Simulation summary

| Formula | Symmetry | Functional | Result |
|---|---|---|---|
| scandium titanium phosphide (Sc$_{3}$TiP$_{4}$) | Cmmm, No. 65 | r²SCAN | intensity reflection coefficient at 450 nm 41 %; intensity reflection coefficient at 550 nm 43 %; intensity reflection coefficient at 633 nm 41 %; intensity reflection coefficient at 650 nm 40 % |
| Ir(111) bonded to matlockite-type BiOCl(001) | - | r2SCAN+rVV10 | interlayer distance at the interface 2.94 angstrom |
| cesium iron telluride (Cs$_{2}$FeTe$_{2}$) | Ibam, No. 72 | r2SCAN+rVV10 | principal EFG component V$_{zz}$ at the Cs site -3.77 ×10²¹ V/m²; Cs quadrupolar asymmetry parameter η$_{Q}$ 0.20; magnitude of the Cs quadrupole coupling constant 0.312 MHz; highest Cs NQR frequency 0.067 MHz; principal EFG component V$_{zz}$ at the Fe site -0.94 ×10²¹ V/m²; Fe quadrupolar asymmetry parameter η$_{Q}$ 0.94 |
| CdMg$_{2}$IO$_{6}$ | R3, No. 146 | r2SCAN shifted to the HSE06 gap | theoretical absorption onset energy minus bandgap 0.34 eV; E$_{onset}$ (direct absorption, α = 10/μm) 1.55 eV; α$_{dir}$(589 nm) 0.00 per μm; photovoltaic efficiency limit of a 0.5 μm film from direct optical transitions 8.5 % |